With DFT (r2SCAN), we obtain for WSr$_3$N$_3$ [P6$_3$/m] a reflectance (λ = 450 nm) of 26 %, a reflectance (λ = 550 nm) of 24 %, a reflectance (λ = 633 nm) of 22 % and a reflectance (λ = 650 nm) of 20 %. Calculations on Ta$_2$Hf [P6$_3$/mmc] with PBEsol + spin-orbit coupling yield a plasma energy ħω_p along a of 3.2 eV and a c-axis plasma frequency of 2.4 eV. Calculations on Cl on O's site in Lu3Al5O12 [Ia-3d] with r2SCAN with HSE06 band edges yield a no. of unpaired e⁻ (charge +1) of 0.00, a no. of unpaired e⁻ (charge 0) of 1 and a no. of unpaired e⁻ (charge -1) of 0.00. Calculations on OsSrF$_6$ [P$\bar{1}$] with DFT (r2SCAN) yield an energy above the ground-state hull of 0.0 meV atom⁻¹, an atomisation energy per atom of 4.69 eV per atom, a mass density of 6.27 g cm⁻³ and a formation enthalpy with spin-orbit coupling of -2.801 eV per atom. With DFT (r2SCAN), we obtain for the (0001) surface plane of AuPt$_2$Te$_3$ [P$\bar{3}$m1] (5.1 Å film) an E$_{vac}$ − E$_{VBM}$ of 5.12 eV. With PBEsol, with HSE06's band energies, we obtain for ZnBaO$_2$ [P3$_1$21] an acoustic phonon contribution to electron resistivity (to the nearest 5%) of 5 %, an electron momentum relaxation time of 15 fs, an electron mobility along the highest-mobility axis (full matrix elements) of 72 cm2/V·s, a magnitude of the Seebeck coefficient at an electron concentration of 10¹⁸ cm⁻³ in that model of 330 uV/K, a conduction-band density-of-states mass from the HSE06 band structure of 0.39 m0 and an in-plane (basal) mobility of electrons in a uniaxial crystal of 61 cm2/V·s. Calculations on amorphous Ti61Zr39 oxide with r2SCAN+rVV10 (remark: a learned potential made the glass) yield an optical relative permittivity ε$_{opt}$ of 5.21 and a static permittivity ε$_s$ of 28.4. Calculations on ruthenium-99 Mössbauer spectra of RuCo$_3$Hf$_2$ [R$\bar{3}$m] with DFT (r2SCAN) yield a chemical isomer shift of Ru relative to ruthenium metal of 0.19 mm/s, a Mössbauer quadrupole coupling of ruthenium of -0.60 mm/s, an EFG tensor eigenvalue V$_{zz}$ for Ru of -7.74 ×10²¹ V/m² and a ruthenium electric field gradient (EFG) asymmetry parameter of 0.00. With DFT (r2SCAN), we obtain for Y7Ir2Bi2 [Imm2] a magnetic moment of 0.17 μB per atom. With r2SCAN + spin-orbit coupling, we obtain for free carriers (electrons) in SnSe$_2$O$_6$ [P2$_1$/c] a maximum PF/τ at 300 K of 9.6 ×10¹⁰ W/(m K² s), a maximum PF/τ at 600 K of 23 ×10¹⁰ W/(m K² s) and a maximum PF/τ at 900 K of 33 ×10¹⁰ W/(m K² s). Calculations on MgSrF$_4$ [Cmc2$_1$] with DFT (r2SCAN) yield a bulk modulus K of 74 GPa. With DFT (r2SCAN), we obtain for ZnMg$_2$LaP$_3$ [P6$_3$/mmc] (at 300 K) a median speed of the phonons responsible for heat conduction along the hardest heat-flow direction of 2.5 km s⁻¹ and a median phonon lifetime (heat-carrying modes, minimum-κ direction) of 95 ps. With optB88-vdW, we obtain for Ni$_4$PtPdFe$_2$B$_4$ [Amm2] a calculated bandgap of 0.00 eV. Calculations on the point defect Va$_{Al}$[0] in Al$_4$SiO$_8$ [C2/m] (site 4i at 0.46 0 0.28, Al-rich) with DFT (r2SCAN) yield a defect formation energy without geometry optimisation of 13.16 eV and a change in net magnetisation of 3 μB. Calculations on electrons in Cu2Al2TeSe3 [C2] with HSE06 + spin-orbit coupling yield a Seebeck coefficient at 900 K and a carrier concentration of 1e+18 cm⁻³ of -423 uV/K, a Seebeck coefficient at 900 K and a carrier concentration of 1e+19 cm⁻³ of -233 uV/K and a Seebeck coefficient at 900 K and a carrier concentration of 1e+20 cm⁻³ of -96 uV/K. With r2SCAN+rVV10 with HSE06 band edges, we obtain for monoclinic HfSe$_3$(001)/cubic ZnSe(100) a valence band offset (HfSe$_3$ relative to ZnSe) of -0.44 eV and a conduction band offset (HfSe$_3$ relative to ZnSe) of -1.95 eV. Calculations on iridium-193 Mössbauer spectra of IrScLi$_2$O$_6$ [P2$_1$/c] with DFT (r2SCAN) yield a chemical isomer shift of Ir relative to iridium metal of 1.52 mm/s. Calculations on GaAlSb2 [I-42d] with r2SCAN and r2SCAN+rVV10 (remark: signs depend on the cell's orientation) yield a r63 (ionic) of 0.67 pm/V and a r41 (ionic) of 0.73 pm/V. With r2SCAN+rVV10, we obtain for TlBi5S8 [Cm] a S 3p electron count per atom (filled states) of 4.7 and a sulfur 3p band centre (filled states only, valence band top at zero) of -2.24 eV. Calculations on Ba3Au4Zn2 [C2/m] with DFT (r2SCAN) yield a Drude plasma frequency of 3.92 eV, a r.m.s. Fermi speed of 4.81 ×10⁵ m/s, an interconnect figure of merit ρλ of 17.7 ×10⁻¹⁶ Ω m², a minimum plasma frequency of 3.36 eV, a Drude plasma energy (maximum over directions) of 4.25 eV and a ρλ along the most favorable axis of 16.0 ×10⁻¹⁶ Ω m². With DFT (r2SCAN), we obtain for a neutral Au vacancy in AgAu9In2 [P4/mmm] (site 2e at 0 0.5 0.5, Au-rich) a defect formation energy without geometry optimisation of 0.17 eV and a change in net magnetisation of 0.0 μB. With r2SCAN+rVV10, we obtain for WCu$_2$Te$_4$ [P$\bar{4}$2m] (at 600 K) a median mean free path Λ of thermal energy carriers of 27 nm, a v$_{median}$ of heat-carrying phonons of 1.5 km s⁻¹ and a median phonon scattering time for heat-carrying modes of 15 ps. Calculations on the (10$\bar{1}$1) surface plane of VAl$_3$O$_7$ [R3m] with DFT (r2SCAN) (remark: may be polar) yield a surface energy of 1.50 J/m2. Calculations on Al$_2$Ca$_5$Si$_3$O$_{14}$ [C2/c] with DFT (r2SCAN) yield a mean atomic volume of 10.4 Å³/atom. With DFT (r2SCAN), we obtain for Zn$_2$AgCu [I$\bar{4}$m2] a mean atomic volume of 14.1 Å³/atom. With MS-B86bl, we obtain for Al$_2$InNSb$_2$ [Cm] a calculated bandgap of 0.00 eV. Calculations on CrHgCl$_3$ [R$\bar{3}$] with r2SCAN+U+rVV10 yield an EFG tensor eigenvalue V$_{zz}$ for Cr of 0.22 ×10²¹ V/m², a chromium electric field gradient (EFG) asymmetry parameter of 0.00, a modulus of the chromium nuclear quadrupole coupling e²Qq/h of 0.784 MHz, a highest ν$_{NQR}$(Cr) of 0.392 MHz, an EFG tensor eigenvalue V$_{zz}$ for Cl of -12.9 ×10²¹ V/m² and a chlorine electric field gradient (EFG) asymmetry parameter of 0.25. With r2SCAN+rVV10, we obtain for In$_5$AgTe$_8$ [P$\bar{4}$2m] (at 600 K) a κ$_{ph}$ ∥ a of 1.0 W/m·K, a κ$_L$ along b of 1.0 W/m·K and a lattice thermal conductivity along the c axis of 0.53 W/m·K. Calculations on Pd$_3$MnSr$_2$Ge$_4$ [P$\bar{4}$m2] with DFT (r2SCAN) yield a bulk resistivity times mean free path along the axis where the product is largest of 48.8 ×10⁻¹⁶ Ω m² and a current spin polarisation P of 25 %. With hybrid DFT (HSE06), we obtain for CrFeCuS$_4$ [P4$_1$22] a calculated bandgap of 0.21 eV. With DFT (r2SCAN), we obtain for L12 Zn$_3$Mn [Pm$\bar{3}$m] a direction-averaged coefficient of linear thermal expansion (CLTE) at 300 K of 19.8 ×10⁻⁶ K⁻¹, a coefficient of thermal expansion at 300 K in the full quasiharmonic approximation of 22.0 ×10⁻⁶ K⁻¹, an electronic contribution to the CTE of 0.1 ×10⁻⁶ K⁻¹, a thermodynamic Gruneisen parameter (300 K) of 1.92, a thermal pressure coefficient at 300 K of 5.5 MPa/K and a zero-point lattice expansion ΔV/V of 0.68 % of volume. Calculations on PdCa$_2$N [Cmcm] with DFT (r2SCAN) (remark: metallic, and in good metals electrons carry most of the heat) yield a Pugh's ratio B/G of 2.15, a speed of longitudinal sound waves of 4.78 km s⁻¹, a S-wave velocity V$_S$ of 2.56 km s⁻¹, a v$_m$ of 2.86 km s⁻¹, a Debye characteristic temperature of 320 K and a glass limit of κ$_{lat}$ of 0.78 W/m·K.